{"compound": "Na6P4O10·4H2O", "space_group": "P-1", "method": "r2SCAN shifted to the HSE06 gap", "refractive index at 589 nm for light polarized at 57° to b": 1.58, "refractive index n at 30° from [100] (λ = 589 nm)": 1.59, "principal refractive index at 589 nm (axis nearly normal to the ab plane)": 1.65}
{"compound": "alpha-CaF₂", "system": "O-vacancy pair (O_F–V_Ca)", "method": "HSE", "remark": "the host may rearrange around O_F–v_Ca(-1); O_F–v_Ca can rearrange into a lower defect; the host may rearrange around v_Ca(0)", "binding energy E_b (> 0 is attractive) for neutral pair from neutral constituents [eV]": 0.90}
{"compound": "tetragonal Cs₂GeBr₅F", "space_group": "I4mm", "method": "r2SCAN+rVV10", "electron effective mass in the ab plane [m₀]": 0.45, "effective electron mass in the c direction [m₀]": 0.54}
{"compound": "Tl2YScTe4", "space_group": "P2/m", "method": "r2SCAN+rVV10 shifted to the HSE06 gap", "refractive index at 589 nm for light polarized along b": 3.74, "n(589 nm) for E ⊥ bc": 3.75, "refractive index along the c axis at 589 nm": 3.83}
{"compound": "monoclinic CdBr (cadmium bromide)", "space_group": "C2/m", "method": "r2SCAN+rVV10", "formation enthalpy [eV per atom]": -0.7}
{"compound": "orthorhombic ordered YIn₀.₂₅Ga₀.₇₅", "space_group": "Pmm2", "method": "r²SCAN", "shear modulus of elasticity [GPa]": 45.1, "E [GPa]": 111, "Poisson's ratio σ": 0.23, "mass density [g/cc]": 5.64, "modulus of hydrostatic compression [GPa]": 69.2, "Ranganathan–Ostoja-Starzewski anisotropy index": 0.42}
{"compound": "tetragonal Ba-Sc-Ga compound BaSc₄Ga₅", "space_group": "P4/mmm", "method": "PET-OMAD-S (machine-learned potential)", "atomic volume [Å³/atom]": 20}
{"compound": "tetragonal Ca-Cu-In-Sn compound Ca₂Cu₄InSn₃", "space_group": "P-4m2", "method": "r²SCAN", "atomic volume [Å³/atom]": 21}